{"formula": "NiGdO2", "sg": "P21/m", "xc": "DFT-r2SCAN", "cell volume (Z = 2) [Å³]": 124.6, "volume per atom [Å³]": 15.58}
{"formula": "LaBiHfO6", "sg": "P312", "xc": "DFT-r2SCAN", "conventional cell volume (9 atoms) [Å³]": 136.3}
{"formula": "Li7Sn2", "sg": "Cmmm", "xc": "DFT-r2SCAN", "cell volume (36 atoms) [Å³]": 637.6}
{"formula": "KAg2PO4", "sg": "I-42m", "xc": "DFT-r2SCAN", "unit-cell volume [Å³]": 229.8, "number of formula units Z": 2}
{"formula": "InAuCa2O4", "sg": "P4/mmm", "xc": "MACE-MPA-0 (machine-learned potential)", "cell volume V [Å³]": 115.9, "number of formula units Z": 1}
{"formula": "SnMnRb2S4", "sg": "I-42m", "xc": "r²SCANh", "volume of the unit cell [Å³]": 432.0, "number of atoms in the cell": 16}
{"formula": "GaInSeS", "sg": "Ima2", "xc": "DFT-r2SCAN", "volume of the conventional unit cell (16 atoms) [Å³]": 396.9}
{"formula": "Ag4SiGeS6", "sg": "Cm", "xc": "DFT-HSE06", "unit cell volume [Å³]": 530.4, "number of atoms in the cell": 24}